{"formula": "La(CN2)Cl", "sg": "P21/m", "case": "S on Cl's site, in equilibrium with the phases into which the crystal would decompose", "xc": "r2SCAN with HSE06 band edges", "ΔEf(q = +1) with the Fermi energy at the VBM [eV]": 1.95, "ΔEf(q = 0) with the Fermi energy at the VBM [eV]": 2.50, "ΔEf(q = -1) with the Fermi energy at the VBM [eV]": 3.55}
{"formula": "tetragonal Hf2NiPtCu2Al2", "sg": "P-4m2", "xc": "DFT (r2SCAN)", "formation energy per atom [eV atom⁻¹]": -0.65}
{"formula": "tetragonal Mn2Co5SiB2", "sg": "P4/mbm", "xc": "DFT (r2SCAN)", "net magnetic moment μ [μ_B/atom]": 0.97}
{"formula": "tetragonal AgCuMgSnTe4", "sg": "I-4", "case": "uniaxial [001] strain of -2%", "xc": "DFT (r2SCAN)", "lowest zone-center optical phonon frequency (negative if imaginary) [1/cm]": 37.03}
{"formula": "monoclinic KLaHfZrO6", "sg": "Cm", "xc": "mBJ", "remark": "doubtful", "harmonic average of the effective mass of holes over crystal directions [m₀]": 3.073}
{"formula": "orthorhombic CsHoZnSe3", "sg": "Cmcm", "xc": "r2SCAN+rVV10", "electron density-of-states effective mass [m₀]": 0.86, "300 K effective density of conduction-band states NC [cm⁻³]": 2e+19, "gap to the next-higher conduction band [eV]": 0.26, "effective hole mass [m₀]": 0.65, "valence band DOS mass [m₀]": 1.1, "effective density of states in the valence band at 300 K [cm⁻³]": 3.1e+19}
{"formula": "tetragonal ZrNb2Mo", "sg": "P4/mmm", "xc": "optB88-vdW", "mean density of states in a window of roughly ±0.2 eV centred on EF [states/eV per atom]": 1.138, "average band velocity magnitude at EF [10⁵ m/s]": 4.477}
{"formula": "rhombohedral Ba3W2O9", "sg": "R-3c", "case": "neutral V(O), at the O-rich extreme", "xc": "DFT (r2SCAN)", "E_form [eV]": 4.56}
{"formula": "orthorhombic RuIr5Ga6", "sg": "Immm", "xc": "DFT (r2SCAN)", "density of states at the Fermi level [per eV per atom]": 0.15}
{"formula": "monoclinic BaCaAl4O8", "sg": "Pm", "case": "-0.75% (100) biaxial strain", "xc": "EV93", "median photon energy of the optical transitions [eV]": 11.81}
{"formula": "trigonal CoSbAsO6", "sg": "P-31c", "case": "600 K", "xc": "r2SCAN+U", "cutoff frequency for 50% of the phonon heat transport in 100 nm grains [1/cm]": 99, "cutoff frequency for 90% of the phonon heat transport in 100 nm grains [1/cm]": 320}
{"formula": "ErPtSb", "sg": "F-43m", "case": "121Sb Mössbauer spectrum", "xc": "DFT (r2SCAN)", "antimony isomer shift referenced to InSb [mm/s]": 1.65, "antimony nuclear quadrupole coupling e²Qq [mm/s]": 0.00}